First-principles data

1. Al3Cu3Ru [R3m], +2% strain along [11-20], no Poisson relaxation: r2SCAN calculated band gap 0.00 eV
2. La2S5Zr [Pnma]: B3LYP calculated least direct gap 2.41 eV